{"compound": "Mg2RuGa6", "space_group": "P-3m1", "method": "r2SCAN meta-GGA", "reflectance at 450 nm [%]": 61, "reflectance at 550 nm [%]": 56, "reflectance at 633 nm [%]": 57, "reflectance at 650 nm [%]": 58}
{"compound": "Sr2Pt2Ag", "space_group": "Immm, orthorhombic", "method": "r2SCAN meta-GGA", "reflectance at 450 nm [%]": 41, "reflectance at 550 nm [%]": 45, "reflectance at 633 nm [%]": 43, "reflectance at 650 nm [%]": 43}
{"compound": "Sr2RhPt", "space_group": "Amm2, orthorhombic", "method": "r2SCAN meta-GGA", "reflectance at 450 nm [%]": 43, "reflectance at 550 nm [%]": 39, "reflectance at 633 nm [%]": 40, "reflectance at 650 nm [%]": 39}
{"compound": "Sc3TiGa12", "space_group": "P4/mmm, tetragonal", "method": "r2SCAN meta-GGA", "reflectance at 450 nm [%]": 64, "reflectance at 550 nm [%]": 66, "reflectance at 633 nm [%]": 64, "reflectance at 650 nm [%]": 64}
{"compound": "Hf6N5", "space_group": "C2/m, monoclinic", "method": "r2SCAN meta-GGA", "reflectance at 450 nm [%]": 64, "reflectance at 550 nm [%]": 68, "reflectance at 633 nm [%]": 66, "reflectance at 650 nm [%]": 66}
{"compound": "Rb4NaZn3F12", "space_group": "Im-3m, cubic", "method": "r2SCAN meta-GGA", "reflectance at 450 nm [%]": 9, "reflectance at 550 nm [%]": 3, "reflectance at 633 nm [%]": 3, "reflectance at 650 nm [%]": 2}
{"compound": "Rh6Ga5Ge", "space_group": "Cmmm, orthorhombic", "method": "r2SCAN meta-GGA", "reflectance at 450 nm [%]": 49, "reflectance at 550 nm [%]": 49, "reflectance at 633 nm [%]": 48, "reflectance at 650 nm [%]": 48}
{"compound": "Sc2VRu3", "space_group": "Cmmm, orthorhombic", "method": "r2SCAN meta-GGA", "reflectance at 450 nm [%]": 59, "reflectance at 550 nm [%]": 61, "reflectance at 633 nm [%]": 62, "reflectance at 650 nm [%]": 62}
{"compound": "ScRhIrSi2", "space_group": "I-4m2, tetragonal", "method": "r2SCAN meta-GGA", "reflectance at 450 nm [%]": 42, "reflectance at 550 nm [%]": 51, "reflectance at 633 nm [%]": 52, "reflectance at 650 nm [%]": 53}
{"compound": "RhPdGaAl", "space_group": "P4mm, tetragonal", "method": "r2SCAN meta-GGA", "reflectance at 450 nm [%]": 35, "reflectance at 550 nm [%]": 44, "reflectance at 633 nm [%]": 51, "reflectance at 650 nm [%]": 53}
{"compound": "Ca6Sb3O2", "space_group": "I4/mmm, tetragonal", "method": "r2SCAN+rVV10", "reflectance at 450 nm [%]": 24, "reflectance at 550 nm [%]": 21, "reflectance at 633 nm [%]": 15, "reflectance at 650 nm [%]": 14}
{"compound": "Sc2HfRh4Zn", "space_group": "R-3m", "method": "r2SCAN meta-GGA", "reflectance at 450 nm [%]": 36, "reflectance at 550 nm [%]": 41, "reflectance at 633 nm [%]": 51, "reflectance at 650 nm [%]": 53}